We ran r²SCAN+U on VTiO4 [No. 20] and found that its unit cell volume (Z = 4) is 269.8 Å³.

When Sn2Li2C3 [No. 160] is calculated with DFT (PBEsol), the unit cell volume (hexagonal axes, Z = 3) is 291.2 Å³.

When PbAgSF [No. 186] is calculated with r²SCAN+rVV10, the unit cell volume is 168.4 Å³ and the number of formula units Z is 2.

When Sc2Se3 [P21/m] is calculated with DFT (PBEsol), the unit cell volume (10 atoms) is 236.9 Å³.

When LuLaS3 [No. 62] is calculated with DFT (PBE), the unit cell volume is 467.0 Å³ and the number of formula units Z is 4.

We ran r²SCANh on Ti7AcRaRb31O32 [No. 1] and found that its unit cell volume (Z = 1) is 1580 Å³.

We ran SOGGA11 on IrFe5Si2 [No. 115] and found that its unit cell volume (8 atoms) is 96.29 Å³.

When Fr2AgAu5S4 [P-1] is calculated with r2SCAN meta-GGA, the unit cell volume (Z = 1) is 371.9 Å³.

When Ca2OsC [Immm] is calculated with r²SCAN+rVV10, the unit cell volume (8 atoms) is 190.3 Å³.

We ran rVV10+U on ceria (CeO2) [Fm-3m] and found that its unit cell volume is 166.7 Å³ and its number of formula units Z is 4.

We ran PET-OMat-S (machine-learned potential) on TaNb6Mo2 [C2/m] and found that its unit cell volume is 317.9 Å³ and its number of atoms in the cell is 18.

When NiAsO4 [No. 109] is calculated with r²SCAN+rVV10, the unit cell volume (Z = 4) is 219.8 Å³.

We ran rVV10 on 4H-SnS2 [P63mc] and found that its unit cell volume is 142.0 Å³, its number of formula units Z is 2 and its volume per atom is 23.67 Å³.

We ran r²SCAN+rVV10 on C18H14Cl2N2Zn [No. 2] and found that its unit cell volume is 780.7 Å³ and its number of formula units Z is 2.

We ran DFT (PBEsol) on Ga12P6BiSb4As [No. 8] and found that its unit cell volume (Z = 2) is 1147 Å³.

When InAl4P4Sb [No. 82] is calculated with DFT (PBEsol), the unit cell volume is 457.5 Å³ and the number of atoms in the cell is 20.

When AlGaCu2S4 [No. 121] is calculated with r2SCAN meta-GGA, the unit cell volume is 294.9 Å³ and the number of formula units Z is 2.

When Ga2La4O [No. 139] is calculated with HSE06 hybrid DFT, the unit cell volume (14 atoms) is 390.8 Å³.

When W2Ta3 [No. 12] is calculated with PET-OMat-S (machine-learned potential), the unit cell volume is 346.2 Å³ and the number of formula units Z is 4.

We ran DFT-LDA on Cd4SnS2Te3 [No. 160] and found that its unit cell volume (hexagonal axes, 30 atoms) is 916.5 Å³.

When AgCaTe2 [No. 123] is calculated with r2SCAN meta-GGA, the unit cell volume (4 atoms) is 116.2 Å³.

When Zr2GeSi [No. 11] is calculated with r2SCAN meta-GGA, the unit cell volume is 145.8 Å³, the number of formula units Z is 2 and the volume per atom is 18.22 Å³.

We ran rMS-RPBEl on Sr2LiAsO [No. 123] and found that its unit cell volume is 110.2 Å³, its number of formula units Z is 1 and its volume per atom is 22.03 Å³.

When Ga12Zr [No. 225] is calculated with r²SCAN+rVV10+SOC, the unit cell volume is 1130 Å³ and the number of formula units Z is 4.

When GaAuS2 [No. 121] is calculated with DFT (PBEsol), the unit cell volume is 370.5 Å³ and the number of formula units Z is 4.

We ran r2SCAN meta-GGA on GaCu3Se4 [No. 121] and found that its unit cell volume (16 atoms) is 335.5 Å³.

When ScInAlGaO6 [R3] is calculated with SevenNet-0 (machine-learned potential), the unit cell volume (hexagonal axes) is 324.6 Å³ and the number of atoms in the cell is 30.

We ran DFT (PBEsol) on PbSiS4 [No. 82] and found that its unit cell volume is 305.2 Å³, its number of atoms in the cell is 12 and its volume per atom is 25.43 Å³.

We ran r²SCAN+rVV10 on Heusler GaNbNi2 and found that its unit cell volume (16 atoms) is 207.0 Å³ and its volume per atom is 12.94 Å³.

We ran SevenNet-l3i5 (machine-learned potential) on Co2Rb3CsO4 [No. 38] and found that its unit cell volume is 493.6 Å³, its number of atoms in the cell is 20 and its volume per atom is 24.68 Å³.

We ran r2SCAN meta-GGA on ScCsTe2 [No. 166] and found that its unit cell volume (hexagonal axes) is 436.6 Å³ and its number of formula units Z is 3.

We ran r2SCAN meta-GGA on RbCs3OCl2 [No. 71] and found that its unit cell volume is 545.0 Å³ and its number of formula units Z is 2.